* Zr₄RhCu in Cmmm, No. 65: WC cell volume V 225.6 Å³, number of formula units Z 2, volume per atom 18.80 Å³
* LiMg14Zr in Amm2: PET-OMat-S (machine-learned potential) cell volume V (32 atoms) 719.5 Å³
* Mg2Si2As3P in C2: r²SCAN cell volume V (16 atoms) 363.7 Å³
* Ag₂Ir₂O₅ in P2/m, No. 10: r²SCAN cell volume V (72 atoms) 863.3 Å³, volume per atom 11.99 Å³
* LaSn in Cmcm, No. 63: PBE cell volume V (Z = 4) 258.7 Å³
* Ge5Sn in I-4m2: GFN1-xTB (tight binding) cell volume V (12 atoms) 306.1 Å³
* Y₁₁Mn₁₂C₁₈ in I4̄3m, No. 217: r²SCAN cell volume V 1070 Å³, number of formula units Z 2, volume per atom 13.05 Å³
* CaAgAuGeS₄ in C2, No. 5: r²SCAN cell volume V (Z = 2) 369.4 Å³
* SnTiO₃ in I4/m, No. 87: MACE-MPA-0 (machine-learned potential) cell volume V (40 atoms) 600.0 Å³
* Co₂Al₃ in P3̄m1, No. 164: LDA cell volume V 64.93 Å³, number of formula units Z 1
* Pb₂TeCl₂ in Pnma, No. 62: r²SCAN+rVV10 cell volume V 627.8 Å³, number of formula units Z 4
* YPd₅S in P4/mmm, No. 123: PBEsol cell volume V 112.4 Å³, number of atoms in the cell 7
* Ge₂BiSbSe₅ in Cm, No. 8: PET-OMat-S (machine-learned potential) cell volume V 503.2 Å³, number of formula units Z 2
* Sr₂Ag₃Sn in Cm, No. 8: r²SCAN cell volume V (12 atoms) 319.1 Å³
* RbLiSe in P4/nmm: PET-OMAD-S (machine-learned potential) cell volume V 154.7 Å³, number of atoms in the cell 6
* HgSiS in P3m1, No. 156: r²SCAN+rVV10 cell volume V 69.61 Å³, number of atoms in the cell 3
* VMo3 in Fm-3m: SG4 cell volume V 236.0 Å³, number of formula units Z 4
* CdHgZn₄O₆ in P3m1, No. 156: PBEsol cell volume V (12 atoms) 159.8 Å³
* SnPbGe₂ in Pmc2₁, No. 26: MACE-MPA-0 (machine-learned potential) cell volume V (8 atoms) 242.0 Å³
* Fe2P-type Pt₂Ge: r²SCAN cell volume V 139.3 Å³, number of formula units Z 3, volume per atom 15.48 Å³
* Pt₇Cu in Fm3̄m, No. 225: PET-OMat-S (machine-learned potential) cell volume V (32 atoms) 485.6 Å³
* Cs₂HgPdF₆ in P4/mmm, No. 123: r²SCAN cell volume V 180.3 Å³, number of atoms in the cell 10
* Zr₂NiSi₃ in P6₃/mmc, No. 194: r²SCAN cell volume V 175.1 Å³, number of formula units Z 2
* MgSnH₆ in P312, No. 149: r²SCAN cell volume V 83.16 Å³, number of formula units Z 1